Formula & Space group & Method & Result \\
\hline
Cu2ZnSnSe2Te2 & Fmm2 & MACE-MPA-0 (machine-learned potential) & cell volume V 857.0 Å³; number of atoms in the cell 32; volume per atom 26.78 Å³ \\
CdHgSe2 & P-4m2 & DFT-PBEsol & unit cell volume 116.5 Å³; number of formula units Z 1 \\
LaY2In3 & P4/mmm & WC & cell volume 161.2 Å³; number of formula units Z 1 \\
MgCdGa4O8 & F-43m & DFT-PBE & cell volume (56 atoms) 639.5 Å³ \\
germanium(IV) sulfide & Pna21 & PET-MAD-S 1.6 (machine-learned potential) & unit-cell volume 288.0 Å³; number of formula units Z 4; volume per atom 24.00 Å³ \\
Sc2GaN3 & P3m1 & DFT (LDA) & unit cell volume 77.77 Å³; number of formula units Z 1; volume per atom 12.96 Å³ \\
AlB2-type ScB2 & P6/mmm & DFT-PBEsol & unit cell volume (3 atoms) 29.43 Å³ \\
RhGa3 & P42/mnm & revPBE & volume of the unit cell (Z = 4) 291.5 Å³; volume per atom 18.22 Å³ \\
Te3MoO12 & P4/mmm & DFT-PBE & volume of the conventional unit cell 244.3 Å³; number of formula units Z 1; volume per atom 15.27 Å³ \\
ScCu2InO4 & P-3m1 & DFT-PBE & unit cell volume (Z = 1) 109.4 Å³ \\
MnGe3Te4 & R-3m & MACE-MPA-0 (machine-learned potential) & unit cell volume (hexagonal axes) 637.1 Å³; number of atoms in the cell 24; volume per atom 26.54 Å³ \\
NbCrGe & P-62m & PET-MAD-S 1.6 (machine-learned potential) & volume of the conventional unit cell (9 atoms) 131.4 Å³ \\